First-principles data

Zr2Pd2GaSb [I-42d] by DFT (r2SCAN) → averaged Zr self-IFC 169 N/m, averaged Pd self-IFC 155 N/m, averaged Ga self-IFC 103 N/m, averaged Sb self-IFC 162 N/m